r²SCAN+U run on RuTi₂InO₅ [P2₁/m] finished: calculated density = 5.51 g/cm³, energy above the convex hull of competing phases = 90 meV/atom, N(E_F) = 0.13 per eV per atom
r2SCAN run on Zn₃AsS₂ [Imm2] finished: transport spin polarization (negative if minority spins dominate) = 0.00 %, ω_p,min over all directions = 1.81 eV, intraband plasma frequency maximised over crystal directions = 3.73 eV, electron mean free path–resistivity product λρ_0 = 33.1 10⁻¹⁶ Ω m², best-axis resistivity scaling figure of merit ρ_0 × λ = 21.3 10⁻¹⁶ Ω m², resistivity scaling figure of merit ρ_0 × λ (worst axis) = 53.7 10⁻¹⁶ Ω m²
r²SCAN with HSE06 band edges run on MgZn7O8 [P3m1], O vacancy, site 1b at 1/3 2/3 0.88 (remark: further charges may be stable) finished: ε(2+/0) − E_v = 1.61 eV, E_c − ε(2+/0) = 1.21 eV
r²SCAN+rVV10 run on CdS [I4/m] finished: E_form = -0.65 eV/atom; vs experimental value: CdS (hexagonal, P63mc): formation enthalpy -149.4 kJ/mol (298 K)
r2SCAN run on MnRh2Ir [I4/mmm] finished: perceptual lightness L* = 86, a* value = 1, b* (CIELAB color) = 0.00, metric chroma C*_ab = 1
r²SCAN+U run on VFeMgO₄ [P4₁] finished: μ_0M_s = 0.47 T
r²SCAN with spin–orbit coupling run on CuAg₂AsO₄ [P1] (remark: The undoped crystal's own electrons and holes change the coefficient by 10 μV/K or more up to 10¹⁸ per cm³ at 300 K, up to 10²⁰ at 600 K and up to 10²¹ at 900 K, and the second set's often at heavier doping and lower temperature too. Those values, of which some even have their sign reversed, hang on the gap, and on giving electrons and holes the same relaxation time. r2SCAN usually makes a gap too narrow. HSE06 gives these bands a gap of 1.07 eV) finished: largest principal value of the undoped σ/τ tensor at 300 K = 0.018 ×10¹⁸ per Ω m s, largest principal value of the undoped σ/τ tensor at 600 K = 0.95 ×10¹⁸ per Ω m s, largest principal value of the undoped σ/τ tensor at 900 K = 4.2 ×10¹⁸ per Ω m s, electrical conductivity divided by relaxation time (undoped, second-best conducting axis, 300 K) = 0.0091 ×10¹⁸ per Ω m s, electrical conductivity divided by relaxation time (undoped, second-best conducting axis, 600 K) = 0.48 ×10¹⁸ per Ω m s, electrical conductivity divided by relaxation time (undoped, second-best conducting axis, 900 K) = 2.2 ×10¹⁸ per Ω m s
BLYP run on oxide argyrodite Li₆PO₅Br (remark: doubtful: it includes the strain energy of another functional's geometry) finished: E_form = -2.29 eV/atom
MACE-MPA-0 (machine-learned potential) run on GaVTa [Imma], -0.5% biaxial strain in the (100) plane finished: average volume per atom = 15.2 Å³/atom
r²SCAN+U run on orthorhombic perovskite TiNdO₃, at 600 K finished: phonon thermal conductivity in the a direction inside one 100 nm grain = 2.4 W/(m K), κ_L along b in a single 100 nm grain = 2.9 W/(m K), κ_L along c in a single 100 nm grain = 2.6 W/(m K)
PBEsol run on Li3PTe4 [I-43m] finished: lowest zone-center optical phonon frequency (negative if imaginary) = 21.07 cm⁻¹
r²SCAN+rVV10 run on ordered BaSe₀.₂S₀.₈ [Immm], at 600 K finished: cubic anharmonic force as a percentage of the harmonic force at classical thermal displacements = 27, percent 4-phonon contribution to τ⁻¹ of heat-carrying phonons = 13, 100 × κ_C/(κ_P + κ_C) = 10
r²SCAN+rVV10 run on ordered HfTe₁.₅Se₀.₅ [P-3m1] finished: Hf 5d electron count per atom (filled states) = 2.8, Te 5s electron count per atom (filled states) = 1.8, normalized first moment of the occupied Te 5s projected density of states about E_F = -11.25 eV, Te 5p electron count per atom (filled states) = 4.4, normalized first moment of the occupied Te 5p projected density of states about E_F = -2.80 eV, Se 4p electron count per atom (filled states) = 4.5
r²SCAN+rVV10 run on Ag₂TbGdTe₄ [Cmm2] finished: total magnetic moment without the Tb 4f contribution = 0.00 μB per formula unit
r2SCAN run on YNaS₂ [R-3m] finished: slope of E_g versus pressure = -42.0 meV/GPa, calculated band gap volume deformation potential = 2.01 eV, calculated V(∂E_g^dir/∂V) = 1.29 eV, B = 47.8 GPa
r²SCAN+U run on columbite-type Ta₂MnO₆ finished: mean Bader charge on manganese atoms = 1.60 e, mean Bader charge on tantalum atoms = 3.05 e, mean Bader charge on oxygen atoms = -1.28 e
r²SCAN with spin–orbit coupling run on Co₃Th₃Sb₄ [I-43d] finished: Th orbital magnetic moment (spin quantization axis along a) = -0.014 μ_B, Co orbital magnetic moment (spin quantization axis along a) = 0.090 μ_B
r²SCAN+rVV10 shifted to the HSE06 gap run on C20H15FN2O2 [P-1] finished: refractive index at 589 nm for light polarized at 22° to b = 1.53, principal refractive index at 589 nm (10° from a) = 2.01, 589 nm refractive index for polarization 24° off the c-axis = 2.13
r2SCAN run on Mo₂Er₂C₃(100) surface [C2/m], terminated by a half layer of C over Er finished: vertical relaxation of surface carbon (negative towards the centre of the slab) = -0.26 angstrom
r2SCAN run on GaLi₃As₂ [Ibam] finished: average atomic basin volume of lithium from Bader analysis = 4.0 Å^3, average atomic basin volume of gallium from Bader analysis = 16.5 Å^3, average atomic basin volume of arsenic from Bader analysis = 39.8 Å^3
r2SCAN run on In₂PdHf₆ [P-62m] finished: mean imaginary part of the interband dielectric function from 800 to 2500 nm = 26
PBEsol run on RbScSe2 [R-3m] finished: bulk modulus = 43 GPa
r2SCAN run on GaIn₄Ag₃Ba₂ [P-4m2], neutral missing barium atom, 30-atom cell finished: electronic density of states near the Fermi level (within about 0.4 eV) = 0.512 states/eV per atom
r²SCAN, with independent particles run on Zr3Ni4As4 [Pm], gap: HSE06 finished: thickness for OD 3 at 193 nm = 52 nm, film refractive index at 193 nm = 2.03, 193 nm k value of the film = 2.03
r²SCAN with HSE06 band edges run on FePS [P21/c], As on S's site, in the growth that favours it most (remark: further charges may be stable) finished: defect formation energy ΔH_D,q (q = +1, E_F = E_V) = 0.37 eV, defect formation energy ΔH_D,q (q = 0, E_F = E_V) = 1.03 eV, defect formation energy ΔH_D,q (q = -1, E_F = E_V) = 1.64 eV
r2SCAN run on RaHf(PO4)2 [C2/m] finished: b-axis hole effective mass = 1.8 mₑ, hole effective mass m_h* at 12° to the [10−1] axis = 3.1 mₑ, hole effective mass m_h* at 8° to the [101] axis = 24 mₑ
r2SCAN run on Pt₃In₀.₅Zn₀.₅ [Pm-3m], substitutionally disordered alloy finished: mixing energy = 9.5 meV/atom, regular-solution interaction parameter = 0.152 eV per shared site, calculated density = 18.1 g/cm³, (V − V_Vegard)/V_Vegard = 0.2 %
r2SCAN run on Zn₂Ag₄Mg₃ [C2/m] finished: Ag 4d PDOS at E_F (states/eV/Ag atom) = 0.026, Zn 3d PDOS at E_F (states/eV/Zn atom) = 0.004
r2SCAN run on Cu₄BaSbP₂ [P4/mmm] finished: Ba 5p electron count per atom (filled states) = 6.0, normalized first moment of the occupied Ba 5p projected density of states about E_F = -13.56 eV, Cu 3d electron count per atom (filled states) = 9.7, normalized first moment of the occupied Cu 3d projected density of states about E_F = -3.24 eV, Sb 5s electron count per atom (filled states) = 1.7, normalized first moment of the occupied Sb 5s projected density of states about E_F = -9.73 eV
r2SCAN run on Al₃Mn₂ [P4₁32], at 300 K finished: wavenumber below which vibrational modes carry 50% of the heat current = 81 cm⁻¹, wavenumber below which vibrational modes carry 90% of the heat current = 192 cm⁻¹
MACE-MPA-0 (machine-learned potential) run on GaSc₂Y₃N₆ [C2/m] finished: lowest zone-center optical phonon frequency (negative if imaginary) = -208.6 cm⁻¹
r2SCAN run on AgSr₂F₇ [P2₁] finished: E_form = -3.02 eV/atom